Within MACE-MPA-0 (machine-learned potential), CoSnAl2 [Cmcm, orthorhombic] is found to have a Hill-averaged shear modulus G_H of 41.71 GPa, an isotropic Young's modulus in the Voigt–Reuss–Hill (VRH) scheme of 110.8 GPa, a Poisson's ratio (Voigt–Reuss–Hill average) of 0.328, a longitudinal acoustic velocity (polycrystalline average) of 5.225 km/s, a polycrystalline transverse sound velocity of 2.643 km/s and a Debye temperature from elastic constants of 349.3 K.
Rb2FeBr4 [I4/mmm, tetragonal] was studied in MACE-MPA-0 (machine-learned potential) (remark: not the ground state), where its Hill-averaged shear modulus G_H equals 7.71 GPa, its isotropic Young's modulus in the Voigt–Reuss–Hill (VRH) scheme equals 19.85 GPa, its second-order elastic constant C11 equals 26.95 GPa, its second-order elastic constant C12 equals 8.67 GPa, its second-order elastic constant C13 equals 10.51 GPa and its second-order elastic constant C33 equals 26.78 GPa.
Within PET-OMAD-S (machine-learned potential), Li2AgAl3Te6 [P31m, trigonal] is found to have a Hill-averaged shear modulus G_H of 11.94 GPa, an isotropic Young's modulus in the Voigt–Reuss–Hill (VRH) scheme of 32.69 GPa, a Γ-point frequency of the computational cell's topmost phonon branch of 343.6 cm-1, an AgAlTe2–LiAlTe2 mixing energy (P3m1 endmembers as reference) of -1.81 meV atom⁻¹, a Poisson's ratio (Voigt–Reuss–Hill average) of 0.369 and a longitudinal acoustic velocity (polycrystalline average) of 3.345 km/s.
SrCaAlTaO6 [F-43m, cubic] was studied in MACE-MPA-0 (machine-learned potential), where its Hill-averaged shear modulus G_H equals 87.84 GPa, its isotropic Young's modulus in the Voigt–Reuss–Hill (VRH) scheme equals 224.0 GPa, its Γ-point frequency of the computational cell's topmost phonon branch equals 845.6 cm-1, its Poisson's ratio (Voigt–Reuss–Hill average) equals 0.275, its longitudinal acoustic velocity (polycrystalline average) equals 6.852 km/s and its polycrystalline transverse sound velocity equals 3.817 km/s.
Within DFT-PBEsol, Nb2WVO8 [Cmmm, orthorhombic] (remark: not the ground state; doubtful) is found to have a Hill-averaged shear modulus G_H of 102.4 GPa, an isotropic Young's modulus in the Voigt–Reuss–Hill (VRH) scheme of 269.6 GPa, a Poisson's ratio (Voigt–Reuss–Hill average) of 0.317, a longitudinal acoustic velocity (polycrystalline average) of 7.463 km/s, a polycrystalline transverse sound velocity of 3.866 km/s and a Debye temperature from elastic constants of 577.8 K.
Hg7Se6Te [R3m] was studied in SevenNet-l3i5 (machine-learned potential), where its Hill-averaged shear modulus G_H equals 12.18 GPa, its isotropic Young's modulus in the Voigt–Reuss–Hill (VRH) scheme equals 33.27 GPa, its second-order elastic constant C11 equals 61.99 GPa, its second-order elastic constant C12 equals 33.27 GPa, its second-order elastic constant C13 equals 29.11 GPa and its second-order elastic constant C33 equals 64.48 GPa.
RhCo4 [C2/m, monoclinic] was studied in PET-OMat-S (machine-learned potential), where its Hill-averaged shear modulus G_H equals 85.32 GPa, its isotropic Young's modulus in the Voigt–Reuss–Hill (VRH) scheme equals 216.5 GPa, its Γ-point frequency of the computational cell's topmost phonon branch equals 239.3 cm-1, its Poisson's ratio (Voigt–Reuss–Hill average) equals 0.269, its longitudinal acoustic velocity (polycrystalline average) equals 5.286 km/s and its polycrystalline transverse sound velocity equals 2.974 km/s.
Within Stillinger-Weber (force field), ordered Hg0.25Zn0.75Te0.5S0.5 [Cm, monoclinic] is found to have a Hill-averaged shear modulus G_H of 26.51 GPa, an isotropic Young's modulus in the Voigt–Reuss–Hill (VRH) scheme of 71.10 GPa, a Γ-point frequency of the computational cell's topmost phonon branch of 417.2 cm-1, a HgZn3S4–HgZn3Te4 mixing energy (Cm endmembers as reference) of 57.53 meV atom⁻¹, a Poisson's ratio (Voigt–Reuss–Hill average) of 0.341 and a longitudinal acoustic velocity (polycrystalline average) of 4.322 km/s.
Within PET-OMAD-S (machine-learned potential), ordered ZnSn0.5Si0.5Bi2 [I-4, tetragonal] is found to have a Hill-averaged shear modulus G_H of 17.03 GPa, an isotropic Young's modulus in the Voigt–Reuss–Hill (VRH) scheme of 45.07 GPa, a second-order elastic constant C11 of 56.43 GPa, a second-order elastic constant C12 of 35.32 GPa, a second-order elastic constant C13 of 35.37 GPa and a second-order elastic constant C33 of 57.84 GPa.
Within PET-OMAD-S (machine-learned potential), ScIn2Al2Sb5 [R3m, rhombohedral] is found to have a Hill-averaged shear modulus G_H of 13.87 GPa, an isotropic Young's modulus in the Voigt–Reuss–Hill (VRH) scheme of 37.82 GPa, a second-order elastic constant C11 of 71.74 GPa, a second-order elastic constant C12 of 31.92 GPa, a second-order elastic constant C13 of 31.50 GPa and a second-order elastic constant C33 of 82.34 GPa.
Within PET-OMAD-S (machine-learned potential), ordered Sr2Ge0.5Sn0.5 [R-3m, rhombohedral] is found to have a Hill-averaged shear modulus G_H of 14.36 GPa, an isotropic Young's modulus in the Voigt–Reuss–Hill (VRH) scheme of 36.43 GPa, a second-order elastic constant C11 of 43.66 GPa, a second-order elastic constant C12 of 16.35 GPa, a second-order elastic constant C13 of 18.07 GPa and a second-order elastic constant C33 of 43.31 GPa.
Within DFT-PBEsol, RaSrMgMoO6 [F-43m, cubic] is found to have a Hill-averaged shear modulus G_H of 77.29 GPa, an isotropic Young's modulus in the Voigt–Reuss–Hill (VRH) scheme of 194.3 GPa, a second-order elastic constant C11 of 222.8 GPa, a second-order elastic constant C12 of 88.60 GPa and a second-order elastic constant C44 of 84.95 GPa.
Rb4SSe [R-3m] was studied in PET-OMAD-S (machine-learned potential), where its Hill-averaged shear modulus G_H equals 6.97 GPa, its isotropic Young's modulus in the Voigt–Reuss–Hill (VRH) scheme equals 18.34 GPa, its second-order elastic constant C11 equals 24.59 GPa, its second-order elastic constant C12 equals 11.81 GPa, its second-order elastic constant C13 equals 12.69 GPa and its second-order elastic constant C33 equals 24.99 GPa.
LaZnSi [P63/mmc, hexagonal] was studied in PET-OMat-S (machine-learned potential), where its Hill-averaged shear modulus G_H equals 54.32 GPa, its isotropic Young's modulus in the Voigt–Reuss–Hill (VRH) scheme equals 130.9 GPa, its second-order elastic constant C11 equals 156.2 GPa, its second-order elastic constant C12 equals 40.20 GPa, its second-order elastic constant C13 equals 42.90 GPa and its second-order elastic constant C33 equals 109.1 GPa.
Within PET-MAD-S 1.6 (machine-learned potential), ZnCuAl [Ama2, orthorhombic] (remark: doubtful: it relaxed to a cell whose proportions differ from the given one's by over 8%) is found to have a Hill-averaged shear modulus G_H of 39.37 GPa, an isotropic Young's modulus in the Voigt–Reuss–Hill (VRH) scheme of 104.7 GPa, a Poisson's ratio (Voigt–Reuss–Hill average) of 0.329, a longitudinal acoustic velocity (polycrystalline average) of 4.896 km/s, a polycrystalline transverse sound velocity of 2.471 km/s and a Debye temperature from elastic constants of 347.4 K.
Within EAM (force field), MoPt2Cu [P4/mmm, tetragonal] is found to have a Hill-averaged shear modulus G_H of 47.29 GPa, an isotropic Young's modulus in the Voigt–Reuss–Hill (VRH) scheme of 131.3 GPa, a second-order elastic constant C11 of 297.1 GPa, a second-order elastic constant C12 of 122.3 GPa, a second-order elastic constant C13 of 179.5 GPa and a second-order elastic constant C33 of 207.4 GPa.